Q: What does r2SCAN meta-GGA give for NiPd8In3 in Fmmm?
A: The unit cell volume is 752.6 Å³ and the number of atoms in the cell is 48.

Task: estimate the r2SCAN meta-GGA result for Cs2LiAlF6 in P-3m1, No. 164.
Answer: cell volume V 165.1 Å³ and number of formula units Z 1

Q: What does WC give for PbSb2O6 in P-31m?
A: The unit cell volume (9 atoms) is 136.0 Å³ and the volume per atom is 15.11 Å³.

Q: What does r2SCAN meta-GGA give for Lu2Co2I in P-6m2, No. 187?
A: The volume of the conventional unit cell (Z = 1) is 111.9 Å³ and the volume per atom is 22.38 Å³.

Task: estimate the DFT (PBEsol) result for Ge2SSe in R-3m, No. 166.
Answer: unit cell volume (hexagonal axes) 242.9 Å³, number of formula units Z 3 and volume per atom 20.24 Å³

Q: What does DFT (PBEsol) give for SrCd2Si2 in I4/mmm, No. 139?
A: The cell volume (10 atoms) is 218.2 Å³.

Q: What does EAM (force field) give for alpha-Ti in P63/mmc, No. 194?
A: The cell volume is 35.34 Å³ and the number of atoms in the cell is 2.

Task: estimate the r2SCAN meta-GGA result for TiSi2C3 in P63mc, No. 186.
Answer: volume of the unit cell 134.9 Å³ and number of atoms in the cell 12